Simulation summary

r²SCAN+rVV10 with HSE06 band edges run on cubic TlBr(110)/palmierite-type Ba3P2O8(0001) interface finished: valence-band offset (film minus the substrate) = 0.973 eV, conduction-band offset (film minus the substrate) = -4.24 eV
r²SCAN+rVV10 with HSE06 band edges run on tetragonal Ga2AsP(100) [zincblende (110)]/monoclinic Ba2ZnO3(001) interface finished: valence-band offset (film minus the substrate) = 2.41 eV, conduction-band offset (film minus the substrate) = -0.302 eV
r²SCAN+rVV10 with HSE06 band edges run on R3m MoS2(0001) on P63mc Al4SiC4(10-10) finished: valence-band offset (film minus the substrate) = 0.180 eV, conduction-band offset (film minus the substrate) = -0.342 eV
r²SCAN+rVV10 with HSE06 band edges run on monoclinic Y2SiO5(10-1)/cubic YNiBi(100) interface finished: valence-band offset (film minus the substrate) = -5.03 eV, conduction-band offset (film minus the substrate) = 1.31 eV
r²SCAN+rVV10 with HSE06 band edges run on triclinic In4Sn3O12(001)/rhombohedral MgPdF6(0001) interface finished: valence-band offset (film minus the substrate) = 0.902 eV, conduction-band offset (film minus the substrate) = -0.555 eV
r²SCAN+rVV10 with HSE06 band edges run on P63/mmc Sc2O2S(0001) on R-3m Ca2Pt3O8(0001) finished: valence-band offset (film minus the substrate) = -0.76 eV, conduction-band offset (film minus the substrate) = -0.48 eV
r²SCAN+rVV10 with HSE06 band edges run on SiC(110) (F-43m)/trigonal MgI2(0001) interface finished: valence-band offset (film minus the substrate) = 0.35 eV, conduction-band offset (film minus the substrate) = -1.56 eV
r²SCAN+rVV10 with HSE06 band edges run on cubic AgBr(100)/cubic AlAs(100) interface finished: valence-band offset (film minus the substrate) = -1.67 eV, conduction-band offset (film minus the substrate) = -1.71 eV